Computed values

K2TlUCl8 (#10)
functional: r2SCAN+U
net magnetic moment: 0.08 μB/atom

C4H8MnN2O6 (C2/c)
functional: r2SCAN+U+rVV10
isochoric specific heat at 298 K: 1.04 J/(g K)

La5Al2Sb (#140)
functional: DFT-r2SCAN
mean Bader basin volume (La): 28.9 Å³
mean Bader basin volume (Al): 33.2 Å³
mean Bader basin volume (Sb): 41.8 Å³

SrCaO2 (#115)
functional: AM05
highest zone-centre vibration of the computed cell: 434.2 cm⁻¹